* HfZr4Ag (P4/mmm): r2SCAN field gradient Vzz (Hf) 5.26 ×10²¹ V/m², field gradient's asymmetry (Hf) 0.00, quadrupole coupling size (Hf) 429 MHz, highest NQR line (Hf) 91.8 MHz, field gradient Vzz (Ag) -5.10 ×10²¹ V/m², field gradient's asymmetry (Ag) 0.00
* CrZrO4 (P2/c): r2SCAN+U field gradient Vzz (Cr) -8.49 ×10²¹ V/m², field gradient's asymmetry (Cr) 0.22, quadrupole coupling size (Cr) 30.8 MHz, highest NQR line (Cr) 15.5 MHz, field gradient Vzz (Zr) -6.94 ×10²¹ V/m², field gradient's asymmetry (Zr) 0.94
* TiFe4Al3 (P4/mmm): r2SCAN field gradient Vzz (Ti) -0.32 ×10²¹ V/m², field gradient's asymmetry (Ti) 0.18, quadrupole coupling size (Ti) 1.92 MHz, highest NQR line (Ti) 0.409 MHz
* Zr6PdTe2 (P-62m): r2SCAN field gradient Vzz (Pd) 7.74 ×10²¹ V/m², field gradient's asymmetry (Pd) 0.00, quadrupole coupling size (Pd) 124 MHz, highest NQR line (Pd) 37.1 MHz, field gradient Vzz (Te) -4.14 ×10²¹ V/m², field gradient's asymmetry (Te) 0.00
* Au6ZnSb (C2/m): r2SCAN field gradient Vzz (Zn) -7.04 ×10²¹ V/m², field gradient's asymmetry (Zn) 0.21, quadrupole coupling size (Zn) 20.8 MHz, highest NQR line (Zn) 6.18 MHz, field gradient Vzz (Sb) -6.41 ×10²¹ V/m², field gradient's asymmetry (Sb) 0.35
* Ti4Pd5Al (Pmmm): r2SCAN field gradient Vzz (Al) 0.97 ×10²¹ V/m², field gradient's asymmetry (Al) 0.81, quadrupole coupling size (Al) 3.43 MHz, highest NQR line (Al) 0.935 MHz
* FeNi2 (I41/amd): r2SCAN field gradient Vzz (Fe) 2.08 ×10²¹ V/m², field gradient's asymmetry (Fe) 0.31
* Ti3CTe (Cmcm): r2SCAN field gradient Vzz (C) -0.38 ×10²¹ V/m², field gradient's asymmetry (C) 0.07, field gradient Vzz (Te) -10.6 ×10²¹ V/m², field gradient's asymmetry (Te) 0.37
* Sr2LaFe2O7 (I4/mmm): r2SCAN+U field gradient Vzz (Sr) -3.70 ×10²¹ V/m², field gradient's asymmetry (Sr) 0.00, quadrupole coupling size (Sr) 27.3 MHz, highest NQR line (Sr) 4.54 MHz, field gradient Vzz (La) 0.27 ×10²¹ V/m², field gradient's asymmetry (La) 0.00
* CuAsS2 (R-3): r2SCAN field gradient Vzz (Cu) 10.2 ×10²¹ V/m², field gradient's asymmetry (Cu) 0.11, quadrupole coupling size (Cu) 54.4 MHz, highest NQR line (Cu) 27.2 MHz, field gradient Vzz (As) -19.1 ×10²¹ V/m², field gradient's asymmetry (As) 0.36
* CrZr6I12 (R-3): r2SCAN+rVV10 field gradient Vzz (Cr) 0.111 ×10²¹ V/m², field gradient's asymmetry (Cr) 0.00, quadrupole coupling size (Cr) 0.404 MHz, highest NQR line (Cr) 0.202 MHz, field gradient Vzz (Zr) -3.26 ×10²¹ V/m², field gradient's asymmetry (Zr) 0.88
* SrZr2N3 (Immm): r2SCAN field gradient Vzz (Sr) 3.92 ×10²¹ V/m², field gradient's asymmetry (Sr) 0.63, quadrupole coupling size (Sr) 28.9 MHz, highest NQR line (Sr) 4.66 MHz, field gradient Vzz (Zr) 5.04 ×10²¹ V/m², field gradient's asymmetry (Zr) 0.04